Simulation summary

compound	space group	case	functional	electronic specific heat coefficient [mJ/(mol K²)]
CaNiPN	P4/nmm	(100) surface, 9.0 Å film	PBEsol+DMFT	2.928
HfTiZr6	No. 65	-	PBEsol+DMFT	29.840
Cu4S3O	No. 121	at 2.5 GPa	PBEsol+DMFT	7.080
pyrite-type palladium diselenide (PdSe2)	-	-	PBEsol+DMFT	5.040
Z-phase TaCrN	P4/nmm	(100) surface, 6.0 Å film	PBEsol+DMFT	9.759
Y2CoZnC	No. 123	-	PBEsol+DMFT	9.100
HfNbSi2C4	No. 156	-	PBEsol+DMFT	8.536
AgNiI4	C2	-	PBEsol+DMFT	25.254